Simulation summary

[r2SCAN+rVV10] Sr4BiPO (I4mm, #107), for T = 300 K: a-axis lattice thermal conductivity of a single 100 nm grain = 1.3 W m⁻¹ K⁻¹, b-axis κph within one 100 nm crystallite = 1.3 W m⁻¹ K⁻¹, c-axis lattice thermal conductivity of a single 100 nm grain = 0.79 W m⁻¹ K⁻¹
[DFT (r2SCAN)] YMgCuP2 (P3m1, #156), for T = 300 K: a-axis lattice thermal conductivity of a single 100 nm grain = 2.2 W m⁻¹ K⁻¹, b-axis κph within one 100 nm crystallite = 2.2 W m⁻¹ K⁻¹, c-axis lattice thermal conductivity of a single 100 nm grain = 1.1 W m⁻¹ K⁻¹
[r2SCAN+rVV10] Mo2TeSeS2 (P3m1, #156), for T = 600 K (remark: metallic, and in good metals electrons carry most of the heat; the lattice part leaves out scattering by electrons, so may be too high): a-axis lattice thermal conductivity of a single 100 nm grain = 16 W m⁻¹ K⁻¹, b-axis κph within one 100 nm crystallite = 16 W m⁻¹ K⁻¹, c-axis lattice thermal conductivity of a single 100 nm grain = 0.19 W m⁻¹ K⁻¹
[DFT (r2SCAN)] epsilon-oxovanadium(V) phosphate (Cc, #9), for T = 600 K: a-axis lattice thermal conductivity of a single 100 nm grain = 3.5 W m⁻¹ K⁻¹, b-axis κph within one 100 nm crystallite = 1.8 W m⁻¹ K⁻¹, c-axis lattice thermal conductivity of a single 100 nm grain = 3.2 W m⁻¹ K⁻¹
[DFT (r2SCAN)] Ba2YNbO6 (I4/m), at 300 K: a-axis lattice thermal conductivity of a single 100 nm grain = 1.7 W m⁻¹ K⁻¹, b-axis κph within one 100 nm crystallite = 1.7 W m⁻¹ K⁻¹, c-axis lattice thermal conductivity of a single 100 nm grain = 1.9 W m⁻¹ K⁻¹
[DFT (r2SCAN)] Li3Al(BO3)2 (P-1, #2), for T = 300 K: a-axis lattice thermal conductivity of a single 100 nm grain = 5.2 W m⁻¹ K⁻¹, b-axis κph within one 100 nm crystallite = 2.6 W m⁻¹ K⁻¹, c-axis lattice thermal conductivity of a single 100 nm grain = 3.3 W m⁻¹ K⁻¹
[DFT (r2SCAN)] Sr2MnN3 (Cmce, #64), for T = 600 K: a-axis lattice thermal conductivity of a single 100 nm grain = 2.1 W m⁻¹ K⁻¹, b-axis κph within one 100 nm crystallite = 1.4 W m⁻¹ K⁻¹, c-axis lattice thermal conductivity of a single 100 nm grain = 1.7 W m⁻¹ K⁻¹
[r2SCAN+U] Ca2MnTiO6 (P21/c), at 300 K: a-axis lattice thermal conductivity of a single 100 nm grain = 5.0 W m⁻¹ K⁻¹, b-axis κph within one 100 nm crystallite = 5.0 W m⁻¹ K⁻¹, c-axis lattice thermal conductivity of a single 100 nm grain = 5.2 W m⁻¹ K⁻¹
[DFT (r2SCAN)] CrUSe3 (Pnma, #62), for T = 300 K: a-axis lattice thermal conductivity of a single 100 nm grain = 1.1 W m⁻¹ K⁻¹, b-axis κph within one 100 nm crystallite = 1.0 W m⁻¹ K⁻¹, c-axis lattice thermal conductivity of a single 100 nm grain = 0.77 W m⁻¹ K⁻¹
[r2SCAN+rVV10] CeTeCl (P4/nmm, #129), for T = 600 K: a-axis lattice thermal conductivity of a single 100 nm grain = 1.9 W m⁻¹ K⁻¹, b-axis κph within one 100 nm crystallite = 1.9 W m⁻¹ K⁻¹, c-axis lattice thermal conductivity of a single 100 nm grain = 1.3 W m⁻¹ K⁻¹
[DFT (r2SCAN)] GaSi3C3N (Pm, #6), for T = 600 K: a-axis lattice thermal conductivity of a single 100 nm grain = 19 W m⁻¹ K⁻¹, b-axis κph within one 100 nm crystallite = 37 W m⁻¹ K⁻¹, c-axis lattice thermal conductivity of a single 100 nm grain = 20 W m⁻¹ K⁻¹
[DFT (r2SCAN)] Ba2Fe2OS2F2 (I4/mmm, #139), for T = 300 K: a-axis lattice thermal conductivity of a single 100 nm grain = 2.9 W m⁻¹ K⁻¹, b-axis κph within one 100 nm crystallite = 2.9 W m⁻¹ K⁻¹, c-axis lattice thermal conductivity of a single 100 nm grain = 1.2 W m⁻¹ K⁻¹
[DFT (r2SCAN)] CaHgO2 (R-3m, #166), for T = 300 K: a-axis lattice thermal conductivity of a single 100 nm grain = 9.5 W m⁻¹ K⁻¹, b-axis κph within one 100 nm crystallite = 9.5 W m⁻¹ K⁻¹, c-axis lattice thermal conductivity of a single 100 nm grain = 12 W m⁻¹ K⁻¹
[DFT (r2SCAN)] Dy2S3 (Pnma), at 600 K: a-axis lattice thermal conductivity of a single 100 nm grain = 1.3 W m⁻¹ K⁻¹, b-axis κph within one 100 nm crystallite = 1.8 W m⁻¹ K⁻¹, c-axis lattice thermal conductivity of a single 100 nm grain = 1.2 W m⁻¹ K⁻¹
[DFT (r2SCAN)] Hf(AsO4)F (C2/m, #12), for T = 600 K: a-axis lattice thermal conductivity of a single 100 nm grain = 2.3 W m⁻¹ K⁻¹, b-axis κph within one 100 nm crystallite = 2.1 W m⁻¹ K⁻¹, c-axis lattice thermal conductivity of a single 100 nm grain = 2.1 W m⁻¹ K⁻¹
[r2SCAN+rVV10] BaGaSb (P3m1, #156), for T = 300 K: a-axis lattice thermal conductivity of a single 100 nm grain = 4.8 W m⁻¹ K⁻¹, b-axis κph within one 100 nm crystallite = 4.8 W m⁻¹ K⁻¹, c-axis lattice thermal conductivity of a single 100 nm grain = 4.0 W m⁻¹ K⁻¹
[DFT (r2SCAN)] CaAl9ZrO15(BO3) (P63/m), at 300 K: a-axis lattice thermal conductivity of a single 100 nm grain = 3.9 W m⁻¹ K⁻¹, b-axis κph within one 100 nm crystallite = 3.9 W m⁻¹ K⁻¹, c-axis lattice thermal conductivity of a single 100 nm grain = 6.3 W m⁻¹ K⁻¹